Calculated properties

Calculations on Cs2AgPu3O12 (R-3m) with r²SCAN+U yield an E above hull of 66 meV atom⁻¹ and a ρ of 6.60 g cm⁻³.